First-principles data

crystal & space group & method & result \\
\hline
CuAlTe2 & I-42d & r2SCAN & unit cell volume (16 atoms) 438.1 Å³; volume per atom 27.38 Å³ \\
In$_{2}$GaAlSe$_{6}$ & P$\bar{6}$m2, #187 & PBEsol & unit cell volume 242.9 Å³; number of formula units Z 1 \\
CdNaCsS$_2$ & I-4m2 & SevenNet-0 (machine-learned potential) & unit cell volume (10 atoms) 290.9 Å³; volume per atom 29.09 Å³ \\
CdAgZr$_2$ & P4/mmm & r2SCAN & unit cell volume (Z = 1) 82.11 Å³ \\